## intermetallic MnCu2Zn [#123], (001) in-plane biaxial strain of -1%
GGA-PBEsol results
net magnetic moment: 0.00 μB/atom

## Cd3 Cs4 Hg3 S2 Te6 [#5]
r²SCAN results
net magnetic moment: 0.00 μB/atom

## La2MnFeO6 (lanthanum manganese iron oxide) [#2]
r2SCAN+U results
net magnetic moment: 0.70 μB/atom

## CsTlNpTe3 [P21/m]
r2SCAN+rVV10 results
net magnetic moment: 0.00 μB/atom

## KNaMnO2 (potassium sodium manganese oxide) [#66]
r2SCAN+U results
net magnetic moment: 0.00 μB/atom

## Cs2 Na2 O11 P2 Tc2 [#176]
HSE results
net magnetic moment: 0.00 μB/atom

## antiperovskite Mn3NiN [Pm-3m]
r²SCAN results
net magnetic moment: 0.00 μB/atom

## CdZn3S4 [P-43m]
r²SCAN results
net magnetic moment: 0.00 μB/atom

## Ba3SnS (barium tin sulfide) [#62]
r²SCAN results
net magnetic moment: 0.00 μB/atom

## Lu2Co2I (lutetium cobalt iodide) [#194]
r²SCAN results
net magnetic moment: 0.57 μB/atom

## CdMnCl4 (cadmium manganese chloride) [#166]
r2SCAN+U+rVV10 results
net magnetic moment: 0.83 μB/atom

## MnInAlF6 (manganese indium aluminum fluoride) [#149]
r2SCAN+U results
net magnetic moment: 0.56 μB/atom

## Sc3HfH8 [R-3m]
r²SCAN results
net magnetic moment: 0.00 μB/atom

## CrPt4Ni3 [I4/mmm], -2.4% uniaxial strain along [001]
GGA-PBEsol results
net magnetic moment: 0.44 μB/atom

## Fe2PaO4 [C2/m]
r2SCAN+U results
net magnetic moment: 1.00 μB/atom

## Ca2Pt3O8 (calcium platinum oxide) [#166]
r²SCAN results
net magnetic moment: 0.00 μB/atom

## Sr7PbBi2O2 (strontium lead bismuth oxide) [#139]
r2SCAN+rVV10 results
net magnetic moment: 0.00 μB/atom

## zinc cyanamide [#122]
r2SCAN+rVV10 results
net magnetic moment: 0.00 μB/atom

## Nd3CuSi3 (neodymium copper silicide) [#44]
r²SCAN results
remark: 4f moments left out; the magnetic order is undecided
net magnetic moment: 0.22 μB/atom

## Y6IrTe2 (yttrium iridium telluride) [#189]
r2SCAN+rVV10 results
net magnetic moment: 0.08 μB/atom

## iron metagermanate clinopyroxene
r2SCAN+U results
net magnetic moment: 0.00 μB/atom

## intermetallic CrIr [#51]
r²SCAN results
net magnetic moment: 0.00 μB/atom

## ScPt2In2 [Pmmn]
r²SCAN results
net magnetic moment: 0.00 μB/atom

## intermetallic MoCo2Zn [#225]
r²SCAN results
net magnetic moment: 0.51 μB/atom

## Ba8 Cr7 F40 Sb1 [#1]
r2SCANh results
remark: the magnetic order is undecided
net magnetic moment: 0.05 μB/atom

## Bi6 Co1 O16 S2 [#5]
r2SCAN+U results
net magnetic moment: 0.12 μB/atom

## intermetallic CoNiRh [#44]
r²SCAN results
net magnetic moment: 1.23 μB/atom

## BaOsF6 (barium osmium fluoride) [#166], at 10 GPa
r²SCAN results
net magnetic moment: 0.25 μB/atom

## gadolinium tungstate [#60]
r²SCAN results
remark: the magnetic order is undecided
net magnetic moment: 0.00 μB/atom

## EuMg2FeH8 [P-3m1]
r²SCAN results
net magnetic moment: 0.58 μB/atom

## Bi1 La5 O36 Sb6 Ti6 [#5]
HSE results
net magnetic moment: 0.00 μB/atom

## intermetallic Mn2CuAl5 [#38]
HSE results
net magnetic moment: 0.70 μB/atom